Calculations on potassium substituting for barium in Li₂Ba₂SbAs [P-6m2] with HSE06 hybrid DFT yield an acceptor ionization energy (0/-1) of 0.01 eV and an acceptor level (0/-1) below Ec of 1.33 eV. With DD-RSH-CAM, we obtain for zirconium substituting for lutetium in Lu₃AlO₆ [Cmc2₁] (Wyckoff position 4a (0, 0.1, 0)) (remark: further charges may be stable) a donor level (+1/0) above Ev of 6.39 eV, a donor ionization energy (+1/0) of 0.85 eV, an acceptor ionization energy (0/-1) of 7.05 eV, an acceptor level (0/-1) below Ec of 0.20 eV, a double acceptor level (-1/-2) above Ev of 7.12 eV and a double acceptor level (-1/-2) below Ec of 0.12 eV. Calculations on tin substituting for indium in C₃H₃InO₆ (indium(III) formate) [P6₃] with r2SCAN+rVV10 with HSE06 band edges yield a transition level (+1/-1) above Ev of 3.78 eV and a transition level (+1/-1) below Ec of 3.02 eV. Calculations on the erbium self-interstitial in NaErO₂ [C2/c] with HSE06 hybrid DFT (remark: 4f levels left out) yield a triple donor level (+3/+2) above Ev of 5.15 eV and a triple donor level (+3/+2) below Ec of 0.72 eV.